DFT results

Formula; Space group; Case; Theory; Remark; Result
In2MoO6; P63/mcm; -; DFT-r2SCAN; -; magnetic moment 0.0 μB per atom
La₃ScSn₂; Immm; -; DFT-r2SCAN; -; "electrons per atom (filled shells, La 5d) 2.2; band centre from the Fermi level (filled shells, La 5d) -1.44 eV; electrons per atom (filled shells, La 4f) 0.1; band centre from the Fermi level (filled shells, La 4f) -1.05 eV; electrons per atom (filled shells, Sc 3d) 1.6; band centre from the Fermi level (filled shells, Sc 3d) -1.09 eV"
CrAlSe₃; Cmc2₁; -; r²SCAN+rVV10; without LO-TO splitting; highest zone-center phonon 416 cm⁻¹
C4H6FKN2O6S; P-1; holes; r²SCAN with spin–orbit coupling; The holes are so heavy that they may hop rather than move in bands, which the calculation assumes; "Seebeck coefficient at 900 K (doping 1e+18 per cm³) 781 μV/K; Seebeck coefficient at 900 K (doping 1e+19 per cm³) 582 μV/K; Seebeck coefficient at 900 K (doping 1e+20 per cm³) 383 μV/K; Seebeck coefficient at 900 K (doping 1e+21 per cm³) 179 μV/K"